At the DFT-r2SCAN level, Al₂Cs₂F₂O₃ in C2/m shows a m_e* along b of 0.42 m₀, an electron mass 23° off the c-axis of 0.43 m₀ and an electron m* at 7° relative to [101] of 0.44 m₀.
At the DFT-r2SCAN level, Ni₄SnU in F-43m shows a CIELAB lightness L* of 79, a CIELAB red-green coordinate a* of -1, a CIELAB b* (+ yellow, − blue) of -1 and a C* of 2.